Simulation summary

Task: estimate the r2SCAN + spin-orbit coupling result for electron transport in LuIr₃B₂ (lutetium iridium boride) in P6/mmm, hexagonal (remark: The undoped crystal's own electrons and holes change the coefficient by 10 μV/K or more up to 10²¹ per cm³ at 300 K, up to 10²¹ at 600 K and up to 10²¹ at 900 K, and the second set's often at heavier doping and lower temperature too. Those values hang on the overlap, and on giving electrons and holes the same relaxation time. r2SCAN can close a real gap).
Answer: Seebeck coefficient at 600 K (doping 1e+18 per cm³) -21 μV/K, Seebeck coefficient at 600 K (doping 1e+19 per cm³) -21 μV/K, Seebeck coefficient at 600 K (doping 1e+20 per cm³) -21 μV/K and Seebeck coefficient at 600 K (doping 1e+21 per cm³) -22 μV/K

Q: What does r2SCAN + spin-orbit coupling give for electrons in Bi2O2S in Pnnm (remark: The undoped crystal's own electrons and holes change the coefficient by 10 μV/K or more up to 10¹⁸ per cm³ at 900 K, and the second set's often at heavier doping and lower temperature too. Those values hang on the gap, and on giving electrons and holes the same relaxation time. r2SCAN usually makes a gap too narrow. HSE06 gives these bands a gap of 1.25 eV)?
A: The Seebeck coefficient at 600 K (doping 1e+18 per cm³) is -408 μV/K, the Seebeck coefficient at 600 K (doping 1e+19 per cm³) is -219 μV/K and the Seebeck coefficient at 600 K (doping 1e+20 per cm³) is -82 μV/K.

Task: estimate the r2SCAN + spin-orbit coupling result for holes in In2S5 in Cc.
Answer: Seebeck coefficient at 600 K (doping 1e+18 per cm³) 723 μV/K, Seebeck coefficient at 600 K (doping 1e+19 per cm³) 525 μV/K, Seebeck coefficient at 600 K (doping 1e+20 per cm³) 327 μV/K and Seebeck coefficient at 600 K (doping 1e+21 per cm³) 132 μV/K

Q: What does r2SCAN + spin-orbit coupling give for electron transport in ordered Cd₀.₁₂₅Zn₀.₈₇₅Se in F4̄3m, cubic?
A: The Seebeck coefficient at 600 K (doping 1e+18 per cm³) is -319 μV/K, the Seebeck coefficient at 600 K (doping 1e+19 per cm³) is -142 μV/K and the Seebeck coefficient at 600 K (doping 1e+20 per cm³) is -44 μV/K.

Q: What does HSE06 + spin-orbit coupling give for holes in GeSe2 in Fdd2?
A: The Seebeck coefficient at 600 K (doping 1e+18 per cm³) is 763 μV/K, the Seebeck coefficient at 600 K (doping 1e+19 per cm³) is 565 μV/K, the Seebeck coefficient at 600 K (doping 1e+20 per cm³) is 367 μV/K and the Seebeck coefficient at 600 K (doping 1e+21 per cm³) is 175 μV/K.

Q: What does r2SCAN + spin-orbit coupling give for hole transport in RbSn₂(PO₄)₃ in R3̄, rhombohedral (remark: The holes are so heavy that they may hop rather than move in bands, which the calculation assumes)?
A: The Seebeck coefficient at 600 K (doping 1e+18 per cm³) is 829 μV/K, the Seebeck coefficient at 600 K (doping 1e+19 per cm³) is 630 μV/K, the Seebeck coefficient at 600 K (doping 1e+20 per cm³) is 432 μV/K and the Seebeck coefficient at 600 K (doping 1e+21 per cm³) is 232 μV/K.

Task: estimate the HSE06 + spin-orbit coupling result for electron transport in Ruddlesden–Popper Ba₃Sn₂O₇.
Answer: Seebeck coefficient at 600 K (doping 1e+18 per cm³) -462 μV/K, Seebeck coefficient at 600 K (doping 1e+19 per cm³) -268 μV/K and Seebeck coefficient at 600 K (doping 1e+20 per cm³) -106 μV/K

Q: What does HSE06 + spin-orbit coupling give for electrons in HfZr2Ni4Sb4 in I-42m?
A: The Seebeck coefficient at 600 K (doping 1e+18 per cm³) is -628 μV/K, the Seebeck coefficient at 600 K (doping 1e+19 per cm³) is -435 μV/K, the Seebeck coefficient at 600 K (doping 1e+20 per cm³) is -244 μV/K and the Seebeck coefficient at 600 K (doping 1e+21 per cm³) is -88 μV/K.

Task: estimate the HSE06 + spin-orbit coupling result for hole transport in Hf₂ZrPt₄Sb₄ (hafnium zirconium platinum antimonide) in I4̄2m, tetragonal.
Answer: Seebeck coefficient at 600 K (doping 1e+18 per cm³) 630 μV/K, Seebeck coefficient at 600 K (doping 1e+19 per cm³) 433 μV/K, Seebeck coefficient at 600 K (doping 1e+20 per cm³) 247 μV/K and Seebeck coefficient at 600 K (doping 1e+21 per cm³) 96 μV/K

Q: What does HSE06 + spin-orbit coupling give for hole transport in Ag₃Hg₂In₃Te₈ (silver mercury indium telluride) in P4̄, tetragonal?
A: The Seebeck coefficient at 600 K (doping 1e+18 per cm³) is 506 μV/K, the Seebeck coefficient at 600 K (doping 1e+19 per cm³) is 338 μV/K, the Seebeck coefficient at 600 K (doping 1e+20 per cm³) is 160 μV/K and the Seebeck coefficient at 600 K (doping 1e+21 per cm³) is 53 μV/K.

Task: estimate the r2SCAN + spin-orbit coupling result for hole transport in alpha-Zr(SO₄)₂ (remark: The holes are so heavy that they may hop rather than move in bands, which the calculation assumes).
Answer: Seebeck coefficient at 600 K (doping 1e+18 per cm³) 835 μV/K, Seebeck coefficient at 600 K (doping 1e+19 per cm³) 637 μV/K, Seebeck coefficient at 600 K (doping 1e+20 per cm³) 438 μV/K and Seebeck coefficient at 600 K (doping 1e+21 per cm³) 242 μV/K

Task: estimate the r2SCAN + spin-orbit coupling result for electron transport in LiNbO3-type MgSnO₃.
Answer: Seebeck coefficient at 600 K (doping 1e+18 per cm³) -440 μV/K, Seebeck coefficient at 600 K (doping 1e+19 per cm³) -247 μV/K and Seebeck coefficient at 600 K (doping 1e+20 per cm³) -90 μV/K

Task: estimate the HSE06 + spin-orbit coupling result for electrons in wolframite-type MgMoO4 in P2/c.
Answer: Seebeck coefficient at 600 K (doping 1e+18 per cm³) -688 μV/K, Seebeck coefficient at 600 K (doping 1e+19 per cm³) -490 μV/K, Seebeck coefficient at 600 K (doping 1e+20 per cm³) -296 μV/K and Seebeck coefficient at 600 K (doping 1e+21 per cm³) -133 μV/K

Task: estimate the HSE06 + spin-orbit coupling result for hole transport in SrInAs (strontium indium arsenide) in Pnma, orthorhombic.
Answer: Seebeck coefficient at 600 K (doping 1e+18 per cm³) -3 μV/K, Seebeck coefficient at 600 K (doping 1e+19 per cm³) -2 μV/K, Seebeck coefficient at 600 K (doping 1e+20 per cm³) 11 μV/K and Seebeck coefficient at 600 K (doping 1e+21 per cm³) 23 μV/K

Q: What does HSE06 + spin-orbit coupling give for hole transport in Ca₄Ta₆O₁₉ (calcium tantalum oxide) in I23, cubic?
A: The Seebeck coefficient at 600 K (doping 1e+18 per cm³) is 798 μV/K, the Seebeck coefficient at 600 K (doping 1e+19 per cm³) is 600 μV/K, the Seebeck coefficient at 600 K (doping 1e+20 per cm³) is 402 μV/K and the Seebeck coefficient at 600 K (doping 1e+21 per cm³) is 207 μV/K.

Q: What does r2SCAN + spin-orbit coupling give for hole transport in YAuO₃ (yttrium gold oxide) in Pbcm, orthorhombic?
A: The Seebeck coefficient at 600 K (doping 1e+18 per cm³) is 781 μV/K, the Seebeck coefficient at 600 K (doping 1e+19 per cm³) is 583 μV/K, the Seebeck coefficient at 600 K (doping 1e+20 per cm³) is 384 μV/K and the Seebeck coefficient at 600 K (doping 1e+21 per cm³) is 188 μV/K.

Q: What does r2SCAN + spin-orbit coupling give for hole transport in SrSn(PO₄)₂ in C2/c, monoclinic?
A: The Seebeck coefficient at 600 K (doping 1e+18 per cm³) is 727 μV/K, the Seebeck coefficient at 600 K (doping 1e+19 per cm³) is 529 μV/K, the Seebeck coefficient at 600 K (doping 1e+20 per cm³) is 333 μV/K and the Seebeck coefficient at 600 K (doping 1e+21 per cm³) is 155 μV/K.

Q: What does r2SCAN + spin-orbit coupling give for hole transport in ScIn(BO₃)₂ in R3̄, rhombohedral?
A: The Seebeck coefficient at 600 K (doping 1e+18 per cm³) is 772 μV/K, the Seebeck coefficient at 600 K (doping 1e+19 per cm³) is 574 μV/K, the Seebeck coefficient at 600 K (doping 1e+20 per cm³) is 376 μV/K and the Seebeck coefficient at 600 K (doping 1e+21 per cm³) is 188 μV/K.

Q: What does HSE06 + spin-orbit coupling give for hole transport in CoPSe in P2₁/c, monoclinic?
A: The Seebeck coefficient at 600 K (doping 1e+18 per cm³) is 517 μV/K, the Seebeck coefficient at 600 K (doping 1e+19 per cm³) is 321 μV/K, the Seebeck coefficient at 600 K (doping 1e+20 per cm³) is 144 μV/K and the Seebeck coefficient at 600 K (doping 1e+21 per cm³) is 39 μV/K.

Task: estimate the HSE06 + spin-orbit coupling result for holes in Zn2VN3 in Cmc21.
Answer: Seebeck coefficient at 600 K (doping 1e+18 per cm³) 678 μV/K, Seebeck coefficient at 600 K (doping 1e+19 per cm³) 480 μV/K, Seebeck coefficient at 600 K (doping 1e+20 per cm³) 286 μV/K and Seebeck coefficient at 600 K (doping 1e+21 per cm³) 122 μV/K

Q: What does HSE06 + spin-orbit coupling give for electrons in Ba4Bi2O in P21/m?
A: The Seebeck coefficient at 600 K (doping 1e+18 per cm³) is -384 μV/K, the Seebeck coefficient at 600 K (doping 1e+19 per cm³) is -210 μV/K, the Seebeck coefficient at 600 K (doping 1e+20 per cm³) is -110 μV/K and the Seebeck coefficient at 600 K (doping 1e+21 per cm³) is -34 μV/K.

Q: What does HSE06 + spin-orbit coupling give for electron transport in MgInAlF₆ (magnesium indium aluminum fluoride) in P312, trigonal?
A: The Seebeck coefficient at 600 K (doping 1e+18 per cm³) is -674 μV/K, the Seebeck coefficient at 600 K (doping 1e+19 per cm³) is -476 μV/K, the Seebeck coefficient at 600 K (doping 1e+20 per cm³) is -282 μV/K and the Seebeck coefficient at 600 K (doping 1e+21 per cm³) is -111 μV/K.

Q: What does HSE06 + spin-orbit coupling give for hole transport in HgCd₂SeS₂ in Cmc2₁, orthorhombic?
A: The Seebeck coefficient at 600 K (doping 1e+18 per cm³) is 632 μV/K, the Seebeck coefficient at 600 K (doping 1e+19 per cm³) is 435 μV/K, the Seebeck coefficient at 600 K (doping 1e+20 per cm³) is 246 μV/K and the Seebeck coefficient at 600 K (doping 1e+21 per cm³) is 104 μV/K.

Q: What does r2SCAN + spin-orbit coupling give for holes in AlTe in P63/mmc (remark: The undoped crystal's own electrons and holes change the coefficient by 10 μV/K or more up to 10¹⁸ per cm³ at 900 K, and the second set's often at heavier doping and lower temperature too. Those values hang on the gap, and on giving electrons and holes the same relaxation time. r2SCAN usually makes a gap too narrow. HSE06 gives these bands a gap of 1.38 eV)?
A: The Seebeck coefficient at 600 K (doping 1e+18 per cm³) is 512 μV/K, the Seebeck coefficient at 600 K (doping 1e+19 per cm³) is 315 μV/K and the Seebeck coefficient at 600 K (doping 1e+20 per cm³) is 135 μV/K.

Q: What does r2SCAN + spin-orbit coupling give for electron transport in Cu₄Al intermetallic in P2₁3, cubic (remark: The undoped crystal's own electrons and holes change the coefficient by 10 μV/K or more up to 10²¹ per cm³ at 300 K, up to 10²¹ at 600 K and up to 10²¹ at 900 K, and the second set's often at heavier doping and lower temperature too. Those values, of which some even have their sign reversed, hang on the overlap, and on giving electrons and holes the same relaxation time. r2SCAN can close a real gap. HSE06 gives these bands no gap)?
A: The Seebeck coefficient at 600 K (doping 1e+18 per cm³) is 4 μV/K, the Seebeck coefficient at 600 K (doping 1e+19 per cm³) is 4 μV/K, the Seebeck coefficient at 600 K (doping 1e+20 per cm³) is 4 μV/K and the Seebeck coefficient at 600 K (doping 1e+21 per cm³) is 1 μV/K.

Task: estimate the HSE06 + spin-orbit coupling result for electron transport in Zn₂InSbO₆ in R3, rhombohedral.
Answer: Seebeck coefficient at 600 K (doping 1e+18 per cm³) -403 μV/K, Seebeck coefficient at 600 K (doping 1e+19 per cm³) -212 μV/K and Seebeck coefficient at 600 K (doping 1e+20 per cm³) -70 μV/K

Task: estimate the r2SCAN + spin-orbit coupling result for holes in Ga4SiO8 in C2/m (remark: The holes are so heavy that they may hop rather than move in bands, which the calculation assumes).
Answer: Seebeck coefficient at 600 K (doping 1e+18 per cm³) 773 μV/K, Seebeck coefficient at 600 K (doping 1e+19 per cm³) 575 μV/K, Seebeck coefficient at 600 K (doping 1e+20 per cm³) 376 μV/K and Seebeck coefficient at 600 K (doping 1e+21 per cm³) 178 μV/K

Task: estimate the HSE06 + spin-orbit coupling result for holes in KAuF4 in I4/mcm (remark: The holes are so heavy that they may hop rather than move in bands, which the calculation assumes).
Answer: Seebeck coefficient at 600 K (doping 1e+18 per cm³) 849 μV/K, Seebeck coefficient at 600 K (doping 1e+19 per cm³) 650 μV/K, Seebeck coefficient at 600 K (doping 1e+20 per cm³) 452 μV/K and Seebeck coefficient at 600 K (doping 1e+21 per cm³) 251 μV/K

Q: What does hybrid DFT (HSE06) give for hole transport in TmMgSn intermetallic in I4/mmm, tetragonal?
A: The Seebeck coefficient at 600 K (doping 1e+18 per cm³) is -1 μV/K, the Seebeck coefficient at 600 K (doping 1e+19 per cm³) is -1 μV/K, the Seebeck coefficient at 600 K (doping 1e+20 per cm³) is -1 μV/K and the Seebeck coefficient at 600 K (doping 1e+21 per cm³) is 1 μV/K.

Q: What does r2SCAN + spin-orbit coupling give for electrons in Sr2MgH6 in P-3m1?
A: The Seebeck coefficient at 600 K (doping 1e+18 per cm³) is -642 μV/K, the Seebeck coefficient at 600 K (doping 1e+19 per cm³) is -444 μV/K, the Seebeck coefficient at 600 K (doping 1e+20 per cm³) is -252 μV/K and the Seebeck coefficient at 600 K (doping 1e+21 per cm³) is -91 μV/K.

Q: What does r2SCAN + spin-orbit coupling give for hole transport in TiSnF₆ (titanium tin fluoride) in C2/c, monoclinic?
A: The Seebeck coefficient at 600 K (doping 1e+18 per cm³) is 726 μV/K, the Seebeck coefficient at 600 K (doping 1e+19 per cm³) is 527 μV/K, the Seebeck coefficient at 600 K (doping 1e+20 per cm³) is 331 μV/K and the Seebeck coefficient at 600 K (doping 1e+21 per cm³) is 144 μV/K.

Task: estimate the r2SCAN + spin-orbit coupling result for electron transport in GaSb-I (remark: The undoped crystal's own electrons and holes change the coefficient by 10 μV/K or more up to 10¹⁸ per cm³ at 600 K and up to 10¹⁹ at 900 K, and the second set's often at heavier doping and lower temperature too. Those values hang on the gap, and on giving electrons and holes the same relaxation time. r2SCAN usually makes a gap too narrow. HSE06 gives these bands a gap of 0.66 eV).
Answer: Seebeck coefficient at 600 K (doping 1e+18 per cm³) -361 μV/K, Seebeck coefficient at 600 K (doping 1e+19 per cm³) -266 μV/K and Seebeck coefficient at 600 K (doping 1e+20 per cm³) -140 μV/K